Computed values

| Crystal | Symmetry | System | Theory | Remark | Result |
|---|---|---|---|---|---|
| monoclinic DyMoO4Cl | C2/m | Mg atom occupying a Dy lattice site | r²SCAN with HSE06 band edges | - | number of unpaired non-4f electrons (q = +1) 0.00; number of unpaired non-4f electrons (q = 0) 1; number of unpaired non-4f electrons (q = -1) 0.00 |
| monoclinic Rb2NaAl6F21 | C2 | Nd atom occupying a Na lattice site | r²SCAN with HSE06 band edges | further charges may be stable; By its imaginary polar vibration the perfect crystal would distort at 0 K, and these numbers are for the undistorted form | number of unpaired non-4f electrons (q = +2) 0.00; number of unpaired non-4f electrons (q = +1) 1 |